According to r2SCAN, Mo₄BiCs₅O₁₆ (C2/c, monoclinic) has a unit-cell volume (104 atoms) of 2103 Å³ and a volume per atom of 20.22 Å³.

At the r2SCAN level, W3Ru3Cd (P-3m1) shows a unit-cell volume (Z = 2) of 216.2 Å³ and a volume per atom of 15.44 Å³.

At the r2SCAN level, TaAu5 (C2/m) shows a unit-cell volume of 211.7 Å³, a number of atoms in the cell of 12 and a volume per atom of 17.64 Å³.

At the BEEF-vdW level, Al₄PtNi (P4/mmm, tetragonal) shows a unit-cell volume of 99.07 Å³ and a number of atoms in the cell of 6.

According to r²SCAN+U, Mn₁₅NiO₃₂ (R3̄m, rhombohedral) has a unit-cell volume (hexagonal axes, Z = 3) of 1568 Å³ and a volume per atom of 10.89 Å³.

According to r2SCAN, CoBe₃S₄ (P4̄3m, cubic) has a unit-cell volume of 123.7 Å³ and a number of atoms in the cell of 8.

According to SevenNet-0 (machine-learned potential), TiHfSiGeO₈ (Imm2, orthorhombic) has a unit-cell volume of 247.1 Å³ and a number of formula units Z of 2.

At the Stillinger-Weber (force field) level, mercury sulfide (P6₃mc, hexagonal) shows a unit-cell volume (8 atoms) of 201.0 Å³.

At the HSE06 level, Cs2PdH4 (I4/mmm) shows a unit-cell volume (Z = 2) of 354.0 Å³.

According to mBEEF, BaKSb (P6₃/mmc, hexagonal) has a unit-cell volume (6 atoms) of 236.2 Å³.

At the PBE level, NiFe (R-3m) shows a unit-cell volume (hexagonal axes) of 68.38 Å³ and a number of atoms in the cell of 6.

According to r2SCAN, Cs2AgP (Cmcm) has a unit-cell volume (16 atoms) of 561.0 Å³.

At the r2SCAN level, ZnGa2SnO6 (R3) shows a unit-cell volume (hexagonal axes) of 315.2 Å³ and a number of formula units Z of 3.

According to HSE06, TiGd₂O₅ (P2₁/c, monoclinic) has a unit-cell volume of 462.4 Å³ and a number of atoms in the cell of 32.

At the rigid-ion Morse (force field) level, titanium orthosilicate (C2, monoclinic) shows a unit-cell volume (Z = 4) of 480.1 Å³.

According to r2SCAN, hexagonal InSc₃ (P6₃/mmc, hexagonal) has a unit-cell volume of 185.1 Å³ and a number of formula units Z of 2.

At the r2SCAN level, full-Heusler MnCo₂Sb shows a unit-cell volume of 213.1 Å³, a number of atoms in the cell of 16 and a volume per atom of 13.32 Å³.

At the r2SCAN level, Y2Pt4Zn3Al (P-4m2) shows a unit-cell volume of 180.6 Å³ and a number of atoms in the cell of 10.

According to r2SCAN, ZrAu (Cmcm) has a unit-cell volume (8 atoms) of 163.0 Å³.

According to revTPSS, Al₃InSb₂P₂ (P3m1, trigonal) has a unit-cell volume (8 atoms) of 209.1 Å³ and a volume per atom of 26.13 Å³.

At the WC level, Nb₄N₂O (P6̄m2, hexagonal) shows a unit-cell volume (7 atoms) of 87.56 Å³.

At the HSE06 level, iron diselenide (C2/m, monoclinic) shows a unit-cell volume of 308.7 Å³ and a number of formula units Z of 6.

According to MACE-MPA-0 (machine-learned potential), ordered Sc₀.₇₅Ga₀.₂₅N (Pmmm, orthorhombic) has a unit-cell volume (8 atoms) of 88.61 Å³ and a volume per atom of 11.08 Å³.

At the PBE level, hexagonal yttrium oxysulfide (remark: doubtful) shows a unit-cell volume (5 atoms) of 82.95 Å³.

At the r²SCAN+rVV10 level, TaNaN₂ (Pmmn, orthorhombic) shows a unit-cell volume of 93.36 Å³ and a number of atoms in the cell of 8.

At the MACE-MPA-0 (machine-learned potential) level, SnNi (P6₃/mmc, hexagonal) shows a unit-cell volume of 70.65 Å³ and a number of formula units Z of 2.

At the PBEsol level, SnSi4C5 (I-4m2) shows a unit-cell volume of 226.7 Å³, a number of formula units Z of 2 and a volume per atom of 11.33 Å³.

According to HSE06, Hf4Fe4Ir2Rh2Al3In (Fmm2) has a unit-cell volume of 946.7 Å³, a number of atoms in the cell of 64 and a volume per atom of 14.79 Å³.

At the r²SCAN+rVV10 level, Zn2InNbO6 (R3) shows a unit-cell volume (hexagonal axes) of 338.7 Å³, a number of atoms in the cell of 30 and a volume per atom of 11.29 Å³.

At the BEEF-vdW level, H₃SBr (R3m, rhombohedral) (remark: doubtful: it relaxed to a cell whose proportions differ from the given one's by over 8%) shows a unit-cell volume (hexagonal axes, Z = 3) of 270.8 Å³ and a volume per atom of 18.05 Å³.

According to r²SCAN+rVV10, Hf₁₅CaO₃₁ (P1, triclinic) has a unit-cell volume of 554.6 Å³ and a number of formula units Z of 1.

According to PBEsol, Ni2Cu4Al9 (P-3m1) has a unit-cell volume of 213.0 Å³ and a number of formula units Z of 1.